Computed values

Mg<sub>2</sub>Cu<sub>6</sub>As<sub>5</sub> [I4/mmm, #139]
functional: r²SCAN
width of the photon-energy range with hyperbolic dispersion: 0.00 eV
avg. Im ε<sub>inter</sub> for λ from 800 to 2500 nm: 39

Ra<sub>4</sub>Pd [P2/m, #10]
functional: r²SCAN+rVV10
width of the photon-energy range with hyperbolic dispersion: 0.00 eV
avg. Im ε<sub>inter</sub> for λ from 800 to 2500 nm: 24

La<sub>2</sub>CuGa<sub>4</sub>Al<sub>3</sub> [P-4m2, #115]
functional: r²SCAN
width of the photon-energy range with hyperbolic dispersion: 0.00 eV
avg. Im ε<sub>inter</sub> for λ from 800 to 2500 nm: 44

SrMg3Au2 [P6/mmm]
functional: r²SCAN
width of the photon-energy range with hyperbolic dispersion: 0.00 eV
avg. Im ε<sub>inter</sub> for λ from 800 to 2500 nm: 51